At the DFT-r2SCAN level, Ba2LaFe3O9 (10-11) (space group P-3m1, no. 164) (outermost layer a half-occupied layer of FeO2, subsurface Ba and, on the other side, outermost layer a half-occupied layer of FeO2, subsurface LaO, FeO2 and BaO) shows an average isotropic surface stress (positive = tensile) of -0.5 N/m.